DyFe2Ge2 in I4/mmm, (001) surface, ending in Dy over Ge and, on the other side, ending in Ge over 2 Fe by r2SCAN => average surface formation energy 1.68 J m-2, average tensile surface stress (τ_11 + τ_22)/2 0.0 N/m
tetragonal HoOCl in P4/nmm, hole transport by r2SCAN+SOC => Seebeck coefficient at 900 K and a carrier concentration of 1e+18 cm⁻³ 846 uV/K, Seebeck coefficient at 900 K and a carrier concentration of 1e+19 cm⁻³ 648 uV/K, Seebeck coefficient at 900 K and a carrier concentration of 1e+20 cm⁻³ 451 uV/K, Seebeck coefficient at 900 K and a carrier concentration of 1e+21 cm⁻³ 261 uV/K
GaP(100)/SiO2(001) (I-42d) heterostructure by r2SCAN+rVV10 with HSE06 band edges => valence band lineup (film measured from the substrate) 3.53 eV, conduction band lineup (film measured from the substrate) -2.09 eV
Ge/Ge0.78125Si0.21875 interface grown on Si0.03Ge0.97(001) by HSE06+SOC => conduction band lineup (second layer measured from the first layer) -0.0307 eV, valence band lineup (first layer measured from the second layer) 0.148 eV, theoretical bandgap of the first layer 0.715 eV, theoretical bandgap of the second layer 0.832 eV
Ti4TaCo in Cmmm by r2SCAN => shortest Ti–Co distance 2.51 Å, shortest Ta–Co distance 2.74 Å, d_NN(Ti–Ti) 2.79 Å
hexagonal SnTiHfC in P63mc by r2SCAN => elastic constant C11 267 GPa, elastic constant C12 78.8 GPa, elastic constant C13 83.8 GPa, elastic constant C33 275 GPa, elastic constant C44 99.9 GPa
triclinic Sn2ZnBaF8 in P-1, hole transport by HSE06+SOC => Seebeck coefficient at 300 K and a carrier concentration of 1e+18 cm⁻³ 645 uV/K, Seebeck coefficient at 300 K and a carrier concentration of 1e+19 cm⁻³ 447 uV/K, Seebeck coefficient at 300 K and a carrier concentration of 1e+20 cm⁻³ 252 uV/K, Seebeck coefficient at 300 K and a carrier concentration of 1e+21 cm⁻³ 76 uV/K
orthorhombic SnPtS in Pca21 by r2SCAN => 3p orbital population per S atom (occupied states) 4.6, barycentre of the filled part of the S 3p band referenced to the valence band edge E_v -3.69 eV
tetragonal SnRhIrLaP in P4/nmm by r2SCAN => density of states within about 0.4 eV of the Fermi energy 0.424 states/eV per atom
Rb8Tl11 in R-3c by r2SCAN => d_NN(Tl–Tl) 3.09 Å, shortest Rb–Tl distance 3.71 Å
ZrCu2Ga2 in I4/mmm by r2SCAN => heat of formation -0.36 eV per atom
cubic Ra4CsB3N6 in Im-3m by r2SCAN => density 6.41 g/cm³, signed distance to the hull of all other phases (positive above) 59 meV atom⁻¹, cohesive energy per atom 4.80 eV per atom